DFT results

Crystal, Space group, System, Theory, Remark, Result
Co1 Mn1 V6, P4/mmm, -, DFT (r2SCAN), -, mean atomic volume 12 Å3/atom
As2 Te5, C2/m, electrons, r²SCAN + spin-orbit coupling, "The undoped crystal's own electrons and holes change the coefficient by 10 μV/K or more up to 10²⁰ per cm³ at 300 K, up to 10²⁰ at 600 K and up to 10²⁰ at 900 K, and the second set's often at heavier doping and lower temperature too. Those values, of which some even have their sign reversed, hang on the overlap, and on giving electrons and holes the same relaxation time. r2SCAN can close a real gap. HSE06 gives these bands no gap", maximum PF/τ at 300 K 9.7 ×10¹⁰ W/(m K² s); maximum PF/τ at 600 K 25 ×10¹⁰ W/(m K² s); maximum PF/τ at 900 K 46 ×10¹⁰ W/(m K² s)
α-BaCaAlF7, -, -, DFT (r2SCAN), -, C44 24.1 GPa; C55 24.0 GPa; C66 41.0 GPa; C15 -5.7 GPa; C25 6.0 GPa; C35 -4.3 GPa
magnesium oxide, P42/mnm, -, DFT (r2SCAN), -, V_zz at the Mg nucleus 1.53 ×10²¹ V/m²; magnesium electric field gradient (EFG) asymmetry parameter 0.06; Mg quadrupolar coupling constant C_Q (absolute value) 7.34 MHz; highest ν_NQR(Mg) 2.20 MHz; V_zz at the O nucleus -0.68 ×10²¹ V/m²; oxygen electric field gradient (EFG) asymmetry parameter 0.66
NbMo8, I4/mmm, "(110) surface, 6.7 Å film", DFT (r2SCAN), -, average nearest-neighbor distance ⟨d_NN⟩ 2.685 Å; distance between the top and bottom atomic planes of the slab 4.380 Å; minimum interatomic distance 2.677 Å
Sc5 Se6 Y1, C2/m, -, DFT (r2SCAN), -, enthalpy of formation -1.8 eV/atom
Cr2 Ge2 O7, C2/m, -, r²SCAN+U, -, separation of the two highest valence bands in the VBM spin channel 0.04 eV
P63/mmc Ru2B3(10-12) on Fm-3m CaS(100), -, -, r²SCAN+rVV10 with HSE06 band edges, this method failed a lab check: a barrier's change between two metals on one substrate, n-type barrier height 1.10 eV; p-type barrier height 2.29 eV
F6 Fr1 Tc1, R-3m, -, r²SCAN shifted to the HSE06 gap, -, calculated excess of the optical onset over the energy gap 0.08 eV; direct absorption edge (α = 10 μm⁻¹) 5.37 eV; α_direct at λ = 589 nm 2.6 per μm; ideal solar cell efficiency for a 0.5 μm thick absorber with direct absorption only 6.2 %
Sn2TeSe6, C2/m, Sb on Sn's site, r²SCAN+rVV10 with HSE06 band edges, -, charge-state transition level (+/0) referenced to the VBM 0.17 eV; charge-state transition level (+/0) under the CBM 0.42 eV; charge-state transition level (0/-) referenced to the VBM 0.30 eV; charge-state transition level (0/-) under the CBM 0.29 eV
NaCl(100) [Fm-3m]/Zn3P2(001) [P42/nmc] heterojunction, -, -, r²SCAN+rVV10 with HSE06 band edges, -, valence band lineup (film measured from the substrate) -4.95 eV; conduction band lineup (film measured from the substrate) 0.569 eV
Li1 O3 Rb1 Zn2, P42/mnm, -, DFT (r2SCAN), -, enthalpy of formation -1.7 eV/atom
Al1 Mn2 Mo1, Fm-3m, -, DFT (r2SCAN), -, bare plasma frequency ω_pl 3.25 eV; RMS Fermi velocity 3.81 ×10⁵ m/s; product of electrical resistivity ρ and carrier mean free path λ 18.7 ×10⁻¹⁶ Ω m²; charge-current spin polarization P_j 24 %
amorphous Hf2Si2O5N2, -, "Ga on Si's site, mean over sites", hybrid DFT (HSE06), this method missed its lab check in oxides; a learned potential made the glass; only 1 of 6 sites gave a value, "vertical (Franck–Condon) -2 → -1 transition level above the VBM 2.09 eV; -2 → -1 charge transition level below the conduction band bottom, atoms fixed in the relaxed structure of charge state -2 2.22 eV"
CuPt-type InGaAs2, -, temp. 600 K, r²SCAN+rVV10, -, lattice thermal conductivity (k_L) 8.4 W/m-K; monoisotopic lattice thermal conductivity 8.4 W/m-K; phonon thermal conductivity for a grain size of 100 nm 4.8 W/m-K; lattice component of thermal diffusivity 5.2 mm²/s; C_V/V 1.61 MJ/(m³ K); anharmonic phonon line width in % of frequency (heat-capacity-weighted average) 1.9
Co2 Rb2 Rh1 S4, Fmmm, -, hybrid DFT (HSE06), -, calculated energy band gap 1.6 eV